With r2SCAN, we obtain for Ba(OH)I in R3m, #160 a largest longitudinal piezoelectric stress coefficient of 0.29 C/m², a hydrostatic piezoelectric coefficient of 1.8 pC/N, a largest coupling of a longitudinal thickness vibration of 3.7 %, a least principal strain coefficient in a field along the polar axis of -2.0 pC/N and a largest transverse coefficient e31,f of a clamped film of 0.48 C/m². With r2SCAN, we obtain for K2TaSbO6 in Fm-3m, #225 (remark: without LO-TO splitting) a highest zone-center phonon of 887 cm-1. Calculations on Ga2InN3 in I-4m2, #119 with PBE0@PBE yield a theoretical band gap of 2.37 eV. Calculations on K2NaMnBr6 in P21/c with r2SCAN+U yield a magnetic moment of 0.40 μB/atom.